We ran r2SCAN+D3(BJ) on neutral hafnium on the titanium site (HfTi) in HfO<sub>8</sub>Ti<sub>2</sub>W [C2] (36-atom cell, from the pure elements) and found that its defect formation enthalpy ΔH<sub>f</sub> is -1.06 eV.
We ran GGA-PBEsol on neutral tantalum on the titanium site (TaTi) in O<sub>4</sub>TaTi [P2<sub>1</sub>/c] (36-atom cell, from the pure elements) (remark: doubtful) and found that its defect formation enthalpy ΔH<sub>f</sub> is 1.68 eV.
We ran HSE on a neutral tantalum vacancy (VTa) (site 3 of 3) in C<sub>5</sub>NbTa<sub>3</sub>Ti [Cm] (30-atom cell, from the pure elements) (remark: doubtful: it includes the strain energy of another functional's geometry) and found that its defect formation enthalpy ΔH<sub>f</sub> is 5.22 eV.
We ran r²SCAN on a neutral indium vacancy (VIn) (site 2 of 3) in ordered CuIn<sub>1.5</sub>Ga<sub>0.5</sub> [P-4m2] (24-atom cell, from the pure elements) (remark: doubtful) and found that its defect formation enthalpy ΔH<sub>f</sub> is 1.23 eV.